Simulation summary

| Formula | Symmetry | Method | Heat capacity at constant pressure at 300 K by a learned potential [J/(mol K)] |
|---|---|---|---|
| Zr$_{5}$Bi$_{3}$P | P6$_{3}$/mcm, No. 193 | a learned potential, quasi-harmonic to first order, at constant pressure, on a structure that the potential relaxed and DFT didn't | 216.9 |
| Na$_{4}$Mg$_{4}$Bi$_{3}$Sb | Pmc2$_{1}$, No. 26 | a learned potential, quasi-harmonic to first order, at constant pressure, on a structure that the potential relaxed and DFT didn't | 294 |
| NaTmHg$_{4}$Tl$_{2}$ | Amm2, No. 38 | a learned potential, quasi-harmonic to first order, at constant pressure, on a structure that the potential relaxed and DFT didn't | 210.4 |
| ZrMoP | P$\bar{6}$2m, No. 189 | a learned potential, quasi-harmonic to first order, at constant pressure, on a structure that the potential relaxed and DFT didn't | 66.9 |
| Ga$_{5}$Si$_{11}$As$_{4}$ | P$\bar{4}$m2, No. 115 | a learned potential, quasi-harmonic to first order, at constant pressure, on a structure that the potential relaxed and DFT didn't | 430 |
| ScCoB$_{4}$ | Pbam, No. 55 | a learned potential, quasi-harmonic to first order, at constant pressure, on a structure that the potential relaxed and DFT didn't | 95.4 |
| Ni$_{4}$AlB$_{4}$ | Immm, No. 71 | a learned potential, quasi-harmonic to first order, at constant pressure, on a structure that the potential relaxed and DFT didn't | 173.7 |
| CeCr$_{2}$B$_{6}$ | Immm, No. 71 | a learned potential, quasi-harmonic to first order, at constant pressure, on a structure that the potential relaxed and DFT didn't | 144.9 |
| magnesium boronitride (Mg3BN3) | P6$_{3}$/m, No. 176 | a learned potential, quasi-harmonic to first order, at constant pressure, on a structure that the potential relaxed and DFT didn't | 111.3 |
| Rb$_{2}$KVF$_{6}$ | I4/m, No. 87 | PET-OMat, quasi-harmonic to first order, at constant pressure (on a structure that the potential relaxed and DFT didn't) | 232 |
| SrPdPt | Imma, No. 74 | PET-OMAD, quasi-harmonic to first order, at constant pressure (on a structure that the potential relaxed and DFT didn't) | 74.4 |
| CuNi$_{3}$O$_{4}$ | Cmmm, No. 65 | PET-OMat, quasi-harmonic to first order, at constant pressure (on a structure that the potential relaxed and DFT didn't) | 171.2 |
| Pd$_{2}$Cu$_{3}$Zn$_{4}$In | R$\bar{3}$m, No. 166 | a learned potential, quasi-harmonic to first order, at constant pressure, on a structure that the potential relaxed and DFT didn't | 248 |
| KMo$_{3}$Te$_{3}$ | P6$_{3}$/m, No. 176 | a learned potential, quasi-harmonic to first order, at constant pressure, on a structure that the potential relaxed and DFT didn't | 168.7 |
| Zr$_{5}$Os$_{3}$H | P6$_{3}$/mcm, No. 193 | a learned potential, quasi-harmonic to first order, at constant pressure, on a structure that the potential relaxed and DFT didn't | 205.2 |
| CuAl$_{2}$SiP$_{4}$ | I$\bar{4}$2m, No. 121 | a learned potential, quasi-harmonic to first order, at constant pressure, on a structure that the potential relaxed and DFT didn't | 168.0 |